Calculated properties

monoclinic C<sub>18</sub>H<sub>16</sub>S<sub>2</sub> in #14, at 1.5 GPa
functional: HSE06+D3(BJ)
theoretical E<sub>g</sub> (direct): 3.429 eV

amorphous Al37Si34La29 oxide
functional: r2SCAN+rVV10
remark: a learned potential made the glass
harmonic specific heat at 100 K: 0.204 J/g·K
harmonic specific heat at 150 K: 0.310 J/g·K
harmonic specific heat at 200 K: 0.396 J/g·K
harmonic specific heat at 250 K: 0.465 J/g·K
harmonic specific heat at 300 K: 0.519 J/g·K
harmonic specific heat at 400 K: 0.597 J/g·K

Cs2RbYF6 in Fm-3m, (210) surface, ending in F over 2 Cs, from the bulk band edges
functional: DFT-HSE06
surface electron affinity (EA): 0.15 eV

Ba2HgNpS6 in P21/c, 237Np Mössbauer spectrum
functional: r2SCAN+rVV10
δ<sub>IS</sub> (Np, rel. to NpAl<sub>2</sub>): -34 mm/s

Ag3AsO4 in P-43n, holes
functional: HSE06 + spin-orbit coupling
peak thermoelectric power factor per relaxation time at 300 K: 17 ×10¹⁰ W/(m K² s)
peak thermoelectric power factor per relaxation time at 600 K: 31 ×10¹⁰ W/(m K² s)
peak thermoelectric power factor per relaxation time at 900 K: 35 ×10¹⁰ W/(m K² s)

trigonal AgSb<sub>4</sub>Te<sub>7</sub> in #164
functional: r2SCAN+rVV10
electronic DOS at the Fermi energy: 0.35 per eV per atom

LuNi2Si2 in I4/mmm, +2% uniaxial strain along [100], other dimensions held
functional: DFT-r2SCAN
DOS near E<sub>F</sub> (about ±0.2 eV): 0.569 states/eV per atom
strain energy per atom: 4.280 meV per atom
uniaxial tensile stress (negative in compression): 4.850 GPa

hexagonal Hf<sub>5</sub>Ge<sub>3</sub> in #193, dilute Bi impurity
functional: DFT-r2SCAN
remark: it replaces Ge; with a chemical potential of -1.13 eV for the replaced atom
heat of solution with respect to the pure elemental solute: 0.88 eV

monoclinic Ba<sub>6</sub>CuAg<sub>3</sub> in #11
functional: DFT-r2SCAN
atomic volume: 42.6 Å^3/atom

monoclinic Ag<sub>2</sub>TiTe<sub>3</sub> in #12
functional: DFT-HSE06
theoretical smallest direct band-gap energy E<sub>g</sub>,dir: 0.90 eV
theoretical band gap including spin-orbit coupling: 0.63 eV

orthorhombic BaSi<sub>2</sub>O<sub>2</sub>N<sub>2</sub> in #60, vacant oxygen site
functional: r2SCAN with HSE06 band edges
remark: further charges may be stable
E<sub>ZPL</sub> (electron capture, initial charge +2): 2.38 eV
lattice reorganization energy λ (e⁻ capture, initial q = +2): 1.95 eV
mean phonon energy ħω for electron capture at q = +2: 53 meV
lower limit of the Huang-Rhys parameter for electron capture at q = +2: 37.1
classical CC-diagram barrier to nonradiative electron trapping by a defect of charge +2: 0.02 eV

monoclinic AgMnO<sub>2</sub> in #12, +2% biaxial strain in the (100) plane, other dimensions held
functional: optB86b-vdW+SOC
remark: not the ground state
DOS near E<sub>F</sub> (about ±0.2 eV): 0.109 states/eV per atom
max. atomic spin moment m<sub>s</sub>: 3.625 Bohr magnetons
highest atom-resolved orbital moment m<sub>L</sub> in absolute value: 0.006 Bohr magnetons

orthorhombic TaPt<sub>3</sub> in #59
functional: DFT-r2SCAN
mean atoms-in-molecules (AIM) charge on Ta: 1.85 e
mean atoms-in-molecules (AIM) charge on Pt: -0.62 e

tetragonal AgMg<sub>2</sub>AlTe<sub>4</sub> in #121, silicon substituting for aluminum, in the growth that favours it most
functional: r2SCAN+rVV10 with HSE06 band edges
formation energy (charge +1, Fermi level at VBM): -0.45 eV
formation energy (charge 0, Fermi level at VBM): 1.23 eV
formation energy (charge -1, Fermi level at VBM): 3.09 eV
formation energy (charge -2, Fermi level at VBM): 6.29 eV

trigonal CaNiCo<sub>2</sub>O<sub>6</sub> in #162
functional: DD-r2SCANH
theoretical energy band gap: 2.83 eV

hexagonal ErRh3B2 in No. 191
functional: DFT-r2SCAN
bulk elastic modulus: 230 GPa